DFT results

Calculations on CuCr$_{3}$(PO$_{4}$)$_{4}$ (Pm, No. 6) (calculated at 300 K) with r2SCAN+U yield a phononic part of the thermal conductivity of 11 W/(m·K), a lattice thermal conductivity κ$_{l}$ in the absence of isotopic disorder of 12 W/(m·K), a lattice thermal conductivity including grain-boundary scattering (100 nm grains) of 6.3 W/(m·K), a thermal diffusivity of the lattice of 4.6 mm²/s, an isochoric heat capacity Cv of 2.50 MJ/(m³ K) and a heat-capacity-weighted anharmonic linewidth-to-frequency ratio in percent of 1.0.
With r²SCAN, we obtain for strontium gallium tantalate (Sr$_{2}$GaTaO$_{6}$) (C2/m, No. 12) (calculated at 300 K) a phononic part of the thermal conductivity of 4.6 W/(m·K), a lattice thermal conductivity κ$_{l}$ in the absence of isotopic disorder of 4.6 W/(m·K), a lattice thermal conductivity including grain-boundary scattering (100 nm grains) of 4.0 W/(m·K), a thermal diffusivity of the lattice of 1.7 mm²/s, an isochoric heat capacity Cv of 2.71 MJ/(m³ K) and a heat-capacity-weighted anharmonic linewidth-to-frequency ratio in percent of 3.0.
Calculations on MgZrTeO$_{6}$ (P-31c, No. 163) (calculated at 600 K) with r²SCAN yield an a-axis lattice thermal conductivity of 2.6 W/(m·K), a κ$_{L}$ along b of 2.6 W/(m·K) and a phonon thermal conductivity parallel to c of 1.7 W/(m·K).
With r²SCAN, we obtain for EuGa$_{2}$Si$_{2}$O$_{8}$ (P-3, No. 147) (calculated at 600 K) a phononic part of the thermal conductivity of 1.4 W/(m·K), a lattice thermal conductivity κ$_{l}$ in the absence of isotopic disorder of 1.4 W/(m·K), a lattice thermal conductivity including grain-boundary scattering (100 nm grains) of 1.3 W/(m·K), a thermal diffusivity of the lattice of 0.55 mm²/s, an isochoric heat capacity Cv of 2.58 MJ/(m³ K) and a heat-capacity-weighted anharmonic linewidth-to-frequency ratio in percent of 6.6.
Calculations on TlGdS$_{2}$ (R-3m, No. 166) (calculated at 300 K) with r2SCAN+rVV10 yield a phononic part of the thermal conductivity of 2.1 W/(m·K), a lattice thermal conductivity κ$_{l}$ in the absence of isotopic disorder of 2.1 W/(m·K), a lattice thermal conductivity including grain-boundary scattering (100 nm grains) of 1.7 W/(m·K), a thermal diffusivity of the lattice of 1.4 mm²/s, an isochoric heat capacity Cv of 1.50 MJ/(m³ K) and a heat-capacity-weighted anharmonic linewidth-to-frequency ratio in percent of 3.4.
With r²SCAN, we obtain for In$_{3}$O$_{3}$N (R-3m, No. 166) (calculated at 600 K) a phononic part of the thermal conductivity of 8.7 W/(m·K), a lattice thermal conductivity κ$_{l}$ in the absence of isotopic disorder of 8.7 W/(m·K), a lattice thermal conductivity including grain-boundary scattering (100 nm grains) of 4.7 W/(m·K), a thermal diffusivity of the lattice of 3.1 mm²/s, an isochoric heat capacity Cv of 2.84 MJ/(m³ K) and a heat-capacity-weighted anharmonic linewidth-to-frequency ratio in percent of 3.3.
With r2SCAN+rVV10, we obtain for La$_{4}$N$_{2}$Te$_{2}$S (C2/m, No. 12) (calculated at 600 K) an a-axis lattice thermal conductivity of 1.4 W/(m·K), a κ$_{L}$ along b of 2.7 W/(m·K) and a phonon thermal conductivity parallel to c of 1.2 W/(m·K).
With r²SCAN, we obtain for Hf$_{2}$(CN$_{2}$)N$_{2}$ (P-3m1, No. 164) (calculated at 300 K) a phononic part of the thermal conductivity of 3.5 W/(m·K), a lattice thermal conductivity κ$_{l}$ in the absence of isotopic disorder of 3.5 W/(m·K), a lattice thermal conductivity including grain-boundary scattering (100 nm grains) of 2.9 W/(m·K), a thermal diffusivity of the lattice of 1.5 mm²/s, an isochoric heat capacity Cv of 2.30 MJ/(m³ K) and a heat-capacity-weighted anharmonic linewidth-to-frequency ratio in percent of 3.7.